At the r2SCAN level, Co12TmB6 in R-3m shows a convex hull distance ΔE_hull of 32 meV per atom, a total DOS at the Fermi energy of 0.60 per eV per atom, an unrenormalised electronic heat capacity coefficient of 26.8 mJ/(mol K²), a crystallographic density Dx of 8.49 g/cm3 and a total moment (4f moments not included) of 9.57 μB per formula unit.